* MnMoC (space group Fdd2, orthorhombic): r2SCAN conventional cell volume 565.4 Å³, number of atoms in the cell 48, volume per atom 11.78 Å³
* CrHf₅N₆ (space group C2/m, monoclinic): HSE06 (remark: not the ground state) conventional cell volume (Z = 2) 268.1 Å³
* Cu₃AgO₂ (space group R3̄m, rhombohedral): PBE conventional cell volume (hexagonal axes, Z = 3) 269.8 Å³
* Sc₄InN₅ (space group I4/m, tetragonal): PBEsol unit cell volume 228.6 Å³, number of atoms in the cell 20, volume per atom 11.43 Å³